Computed values

monoclinic SnBi2K2S6 [C2/m, No. 12] by r2SCAN+rVV10 shifted to the HSE06 gap → long-wavelength refractive index 2.60, optical dielectric constant 6.78, n at 589 nm 2.86, zero-frequency electronic birefringence Δn(0) 0.295, Δn(589 nm) 0.425, direct absorption edge (α = 1 μm⁻¹) 2.37 eV
Ba4OSe2S [Imma] by r2SCAN+rVV10 shifted to the HSE06 gap → long-wavelength refractive index 2.15, optical dielectric constant 4.64, n at 589 nm 2.27, zero-frequency electronic birefringence Δn(0) 0.016, Δn(589 nm) 0.025, direct absorption edge (α = 1 μm⁻¹) 2.90 eV